DFT results

At the DFT (r2SCAN) level, Re-doped Cu at 800 K shows a grain boundary segregation free energy of -0.271 eV, a segregation energy at the most favorable site of -0.362 eV and a misfit volume ΔV of 4.50 Å3.